DFT results

Electrons in Ba4BiPO (space group I4mm) was studied in r²SCAN + SOC (remark: The undoped crystal's own electrons and holes change the coefficient by 10 μV/K or more up to 10¹⁸ per cm³ at 600 K and up to 10¹⁹ at 900 K, and the second set's often at heavier doping and lower temperature too. Those values hang on the gap, and on giving electrons and holes the same relaxation time. r2SCAN usually makes a gap too narrow. HSE06 gives these bands a gap of 0.69 eV), where its 300 K Seebeck coefficient when doped to 1e+18 carriers per cubic centimeter equals -345 μV K⁻¹, its 300 K Seebeck coefficient when doped to 1e+19 carriers per cubic centimeter equals -163 μV K⁻¹ and its 300 K Seebeck coefficient when doped to 1e+20 carriers per cubic centimeter equals -52 μV K⁻¹.
Within HSE06 + SOC, conduction-band electrons in Ba4Sn2O (barium tin oxide) (space group No. 11) is found to have a 300 K Seebeck coefficient when doped to 1e+18 carriers per cubic centimeter of -18 μV K⁻¹, a 300 K Seebeck coefficient when doped to 1e+19 carriers per cubic centimeter of -32 μV K⁻¹, a 300 K Seebeck coefficient when doped to 1e+20 carriers per cubic centimeter of -92 μV K⁻¹ and a 300 K Seebeck coefficient when doped to 1e+21 carriers per cubic centimeter of -32 μV K⁻¹.
Conduction-band electrons in Sb2Se3 (space group No. 167) was studied in HSE06 + SOC, where its 300 K Seebeck coefficient when doped to 1e+18 carriers per cubic centimeter equals -490 μV K⁻¹, its 300 K Seebeck coefficient when doped to 1e+19 carriers per cubic centimeter equals -298 μV K⁻¹, its 300 K Seebeck coefficient when doped to 1e+20 carriers per cubic centimeter equals -139 μV K⁻¹ and its 300 K Seebeck coefficient when doped to 1e+21 carriers per cubic centimeter equals -42 μV K⁻¹.
Holes in Mg9Si5 (space group P63/m) was studied in r²SCAN + SOC (remark: The undoped crystal's own electrons and holes change the coefficient by 10 μV/K or more up to 10¹⁹ per cm³ at 300 K, up to 10¹⁹ at 600 K and up to 10²⁰ at 900 K, and the second set's often at heavier doping and lower temperature too. Those values, of which some even have their sign reversed, hang on the gap, and on giving electrons and holes the same relaxation time. r2SCAN usually makes a gap too narrow. HSE06 gives these bands a gap of 0.17 eV), where its 300 K Seebeck coefficient when doped to 1e+19 carriers per cubic centimeter equals 166 μV K⁻¹, its 300 K Seebeck coefficient when doped to 1e+20 carriers per cubic centimeter equals 70 μV K⁻¹ and its 300 K Seebeck coefficient when doped to 1e+21 carriers per cubic centimeter equals 48 μV K⁻¹.
Within HSE06 + SOC, p-type carriers in Ruddlesden-Popper Ba2S4Zr is found to have a 300 K Seebeck coefficient when doped to 1e+18 carriers per cubic centimeter of 580 μV K⁻¹, a 300 K Seebeck coefficient when doped to 1e+19 carriers per cubic centimeter of 383 μV K⁻¹, a 300 K Seebeck coefficient when doped to 1e+20 carriers per cubic centimeter of 196 μV K⁻¹ and a 300 K Seebeck coefficient when doped to 1e+21 carriers per cubic centimeter of 85 μV K⁻¹.
Conduction-band electrons in rhombohedral pyrochlore La3O14Sb3Zn2 was studied in HSE06 + SOC, where its 300 K Seebeck coefficient when doped to 1e+18 carriers per cubic centimeter equals -366 μV K⁻¹, its 300 K Seebeck coefficient when doped to 1e+19 carriers per cubic centimeter equals -179 μV K⁻¹ and its 300 K Seebeck coefficient when doped to 1e+20 carriers per cubic centimeter equals -52 μV K⁻¹.
Within r²SCAN + SOC, p-type carriers in P4Si2Sr3 (space group No. 15) (remark: The undoped crystal's own electrons and holes change the coefficient by 10 μV/K or more up to 10¹⁸ per cm³ at 900 K, and the second set's often at heavier doping and lower temperature too. Those values hang on the gap, and on giving electrons and holes the same relaxation time. r2SCAN usually makes a gap too narrow. HSE06 gives these bands a gap of 1.56 eV) is found to have a 300 K Seebeck coefficient when doped to 1e+18 carriers per cubic centimeter of 609 μV K⁻¹, a 300 K Seebeck coefficient when doped to 1e+19 carriers per cubic centimeter of 411 μV K⁻¹, a 300 K Seebeck coefficient when doped to 1e+20 carriers per cubic centimeter of 217 μV K⁻¹ and a 300 K Seebeck coefficient when doped to 1e+21 carriers per cubic centimeter of 52 μV K⁻¹.
Conduction-band electrons in As2S4Sn3Te2 (space group No. 166) was studied in HSE06 + SOC, where its 300 K Seebeck coefficient when doped to 1e+18 carriers per cubic centimeter equals -243 μV K⁻¹, its 300 K Seebeck coefficient when doped to 1e+19 carriers per cubic centimeter equals -122 μV K⁻¹ and its 300 K Seebeck coefficient when doped to 1e+20 carriers per cubic centimeter equals -51 μV K⁻¹.
Within r²SCAN + SOC, p-type carriers in Ca2O5Te (space group No. 15) is found to have a 300 K Seebeck coefficient when doped to 1e+18 carriers per cubic centimeter of 606 μV K⁻¹, a 300 K Seebeck coefficient when doped to 1e+19 carriers per cubic centimeter of 409 μV K⁻¹, a 300 K Seebeck coefficient when doped to 1e+20 carriers per cubic centimeter of 218 μV K⁻¹ and a 300 K Seebeck coefficient when doped to 1e+21 carriers per cubic centimeter of 76 μV K⁻¹.
Within r²SCAN + SOC, conduction-band electrons in MgSb4Te7 (space group No. 164) (remark: The undoped crystal's own electrons and holes change the coefficient by 10 μV/K or more up to 10¹⁸ per cm³ at 300 K, up to 10¹⁹ at 600 K and up to 10¹⁹ at 900 K, and the second set's often at heavier doping and lower temperature too. Those values hang on the gap, and on giving electrons and holes the same relaxation time. r2SCAN can close a real gap. HSE06 gives these bands a gap of 0.12 eV) is found to have a 300 K Seebeck coefficient when doped to 1e+18 carriers per cubic centimeter of -117 μV K⁻¹ and a 300 K Seebeck coefficient when doped to 1e+19 carriers per cubic centimeter of -79 μV K⁻¹.
Within HSE06 + SOC, electrons in La3YSc4O12 (space group Pm) is found to have a 300 K Seebeck coefficient when doped to 1e+18 carriers per cubic centimeter of -570 μV K⁻¹, a 300 K Seebeck coefficient when doped to 1e+19 carriers per cubic centimeter of -372 μV K⁻¹, a 300 K Seebeck coefficient when doped to 1e+20 carriers per cubic centimeter of -185 μV K⁻¹ and a 300 K Seebeck coefficient when doped to 1e+21 carriers per cubic centimeter of -57 μV K⁻¹.
Conduction-band electrons in alumotantite (AlO4Ta) was studied in r²SCAN + SOC, where its 300 K Seebeck coefficient when doped to 1e+18 carriers per cubic centimeter equals -618 μV K⁻¹, its 300 K Seebeck coefficient when doped to 1e+19 carriers per cubic centimeter equals -420 μV K⁻¹, its 300 K Seebeck coefficient when doped to 1e+20 carriers per cubic centimeter equals -228 μV K⁻¹ and its 300 K Seebeck coefficient when doped to 1e+21 carriers per cubic centimeter equals -65 μV K⁻¹.
Within HSE06 + SOC, p-type carriers in Ca2CrN3 (calcium chromium nitride) (space group No. 2) is found to have a 300 K Seebeck coefficient when doped to 1e+18 carriers per cubic centimeter of 678 μV K⁻¹, a 300 K Seebeck coefficient when doped to 1e+19 carriers per cubic centimeter of 481 μV K⁻¹, a 300 K Seebeck coefficient when doped to 1e+20 carriers per cubic centimeter of 288 μV K⁻¹ and a 300 K Seebeck coefficient when doped to 1e+21 carriers per cubic centimeter of 120 μV K⁻¹.
Within r²SCAN + SOC, conduction-band electrons in cubic Ca2Sn (remark: The undoped crystal's own electrons and holes change the coefficient by 10 μV/K or more up to 10¹⁹ per cm³ at 900 K, and the second set's often at heavier doping and lower temperature too. Those values hang on the gap, and on giving electrons and holes the same relaxation time. r2SCAN usually makes a gap too narrow. HSE06 gives these bands a gap of 0.93 eV) is found to have a 300 K Seebeck coefficient when doped to 1e+18 carriers per cubic centimeter of -482 μV K⁻¹, a 300 K Seebeck coefficient when doped to 1e+19 carriers per cubic centimeter of -287 μV K⁻¹, a 300 K Seebeck coefficient when doped to 1e+20 carriers per cubic centimeter of -118 μV K⁻¹ and a 300 K Seebeck coefficient when doped to 1e+21 carriers per cubic centimeter of -34 μV K⁻¹.
Within HSE06 + SOC, electrons in LaBiO3 (space group R-3) is found to have a 300 K Seebeck coefficient when doped to 1e+18 carriers per cubic centimeter of -490 μV K⁻¹, a 300 K Seebeck coefficient when doped to 1e+19 carriers per cubic centimeter of -295 μV K⁻¹, a 300 K Seebeck coefficient when doped to 1e+20 carriers per cubic centimeter of -128 μV K⁻¹ and a 300 K Seebeck coefficient when doped to 1e+21 carriers per cubic centimeter of -67 μV K⁻¹.
Within HSE06 + SOC, conduction-band electrons in BCuSSe (space group No. 9) is found to have a 300 K Seebeck coefficient when doped to 1e+18 carriers per cubic centimeter of -382 μV K⁻¹, a 300 K Seebeck coefficient when doped to 1e+19 carriers per cubic centimeter of -193 μV K⁻¹ and a 300 K Seebeck coefficient when doped to 1e+20 carriers per cubic centimeter of -59 μV K⁻¹.
P-type carriers in Sr2YTaO6 (strontium yttrium tantalum oxide) (space group No. 87) was studied in r²SCAN + SOC, where its 300 K Seebeck coefficient when doped to 1e+18 carriers per cubic centimeter equals 826 μV K⁻¹, its 300 K Seebeck coefficient when doped to 1e+19 carriers per cubic centimeter equals 628 μV K⁻¹, its 300 K Seebeck coefficient when doped to 1e+20 carriers per cubic centimeter equals 429 μV K⁻¹ and its 300 K Seebeck coefficient when doped to 1e+21 carriers per cubic centimeter equals 230 μV K⁻¹.
Within HSE06 + SOC, conduction-band electrons in P2S6Zr (space group No. 84) is found to have a 300 K Seebeck coefficient when doped to 1e+18 carriers per cubic centimeter of -469 μV K⁻¹, a 300 K Seebeck coefficient when doped to 1e+19 carriers per cubic centimeter of -274 μV K⁻¹, a 300 K Seebeck coefficient when doped to 1e+20 carriers per cubic centimeter of -107 μV K⁻¹ and a 300 K Seebeck coefficient when doped to 1e+21 carriers per cubic centimeter of -44 μV K⁻¹.
Within r²SCAN + SOC, electrons in Lu4Hf3O12 (space group P-1) is found to have a 300 K Seebeck coefficient when doped to 1e+18 carriers per cubic centimeter of -610 μV K⁻¹, a 300 K Seebeck coefficient when doped to 1e+19 carriers per cubic centimeter of -412 μV K⁻¹, a 300 K Seebeck coefficient when doped to 1e+20 carriers per cubic centimeter of -221 μV K⁻¹ and a 300 K Seebeck coefficient when doped to 1e+21 carriers per cubic centimeter of -70 μV K⁻¹.
P-type carriers in BaO6PtTe (space group No. 149) was studied in HSE06 + SOC (remark: The holes are so heavy that they may hop rather than move in bands, which the calculation assumes), where its 300 K Seebeck coefficient when doped to 1e+18 carriers per cubic centimeter equals 691 μV K⁻¹, its 300 K Seebeck coefficient when doped to 1e+19 carriers per cubic centimeter equals 493 μV K⁻¹, its 300 K Seebeck coefficient when doped to 1e+20 carriers per cubic centimeter equals 299 μV K⁻¹ and its 300 K Seebeck coefficient when doped to 1e+21 carriers per cubic centimeter equals 135 μV K⁻¹.
Electrons in CdZnTe2 (space group P3m1) was studied in r²SCAN + SOC, where its 300 K Seebeck coefficient when doped to 1e+18 carriers per cubic centimeter equals -215 μV K⁻¹, its 300 K Seebeck coefficient when doped to 1e+19 carriers per cubic centimeter equals -73 μV K⁻¹ and its 300 K Seebeck coefficient when doped to 1e+20 carriers per cubic centimeter equals -24 μV K⁻¹.
P-type carriers in PtTi3S8 (platinum titanium sulfide) (space group No. 166) was studied in r²SCAN + SOC (remark: The undoped crystal's own electrons and holes change the coefficient by 10 μV/K or more up to 10¹⁹ per cm³ at 600 K and up to 10²⁰ at 900 K, and the second set's often at heavier doping and lower temperature too. Those values hang on the gap, and on giving electrons and holes the same relaxation time. r2SCAN usually makes a gap too narrow. HSE06 gives these bands a gap of 0.74 eV), where its 300 K Seebeck coefficient when doped to 1e+18 carriers per cubic centimeter equals 428 μV K⁻¹, its 300 K Seebeck coefficient when doped to 1e+19 carriers per cubic centimeter equals 249 μV K⁻¹, its 300 K Seebeck coefficient when doped to 1e+20 carriers per cubic centimeter equals 119 μV K⁻¹ and its 300 K Seebeck coefficient when doped to 1e+21 carriers per cubic centimeter equals 42 μV K⁻¹.
Holes in ZnBeSe2 (space group Pna21) was studied in r²SCAN + SOC, where its 300 K Seebeck coefficient when doped to 1e+18 carriers per cubic centimeter equals 454 μV K⁻¹, its 300 K Seebeck coefficient when doped to 1e+19 carriers per cubic centimeter equals 266 μV K⁻¹, its 300 K Seebeck coefficient when doped to 1e+20 carriers per cubic centimeter equals 127 μV K⁻¹ and its 300 K Seebeck coefficient when doped to 1e+21 carriers per cubic centimeter equals 38 μV K⁻¹.
Within HSE06 + SOC, conduction-band electrons in LaP7 (lanthanum phosphide) (space group No. 14) is found to have a 300 K Seebeck coefficient when doped to 1e+18 carriers per cubic centimeter of -544 μV K⁻¹, a 300 K Seebeck coefficient when doped to 1e+19 carriers per cubic centimeter of -346 μV K⁻¹, a 300 K Seebeck coefficient when doped to 1e+20 carriers per cubic centimeter of -155 μV K⁻¹ and a 300 K Seebeck coefficient when doped to 1e+21 carriers per cubic centimeter of -41 μV K⁻¹.